MnFe3Al4 (P4/mmm) was studied in r2SCAN meta-GGA, where its reflectance (450 nm) equals 49 %, its reflectance (550 nm) equals 49 %, its reflectance (633 nm) equals 53 % and its reflectance (650 nm) equals 54 %.
Within r2SCAN meta-GGA, Ca2Cu7Al12 (P-3) is found to have a reflectance (450 nm) of 65 %, a reflectance (550 nm) of 67 %, a reflectance (633 nm) of 65 % and a reflectance (650 nm) of 64 %.
Cu8Ga2Si (C2/m) was studied in r2SCAN meta-GGA, where its reflectance (450 nm) equals 56 %, its reflectance (550 nm) equals 61 %, its reflectance (633 nm) equals 68 % and its reflectance (650 nm) equals 70 %.
YCu2F8 (I422) was studied in r2SCAN meta-GGA, where its reflectance (450 nm) equals 7 %, its reflectance (550 nm) equals 8 %, its reflectance (633 nm) equals 6 % and its reflectance (650 nm) equals 6 %.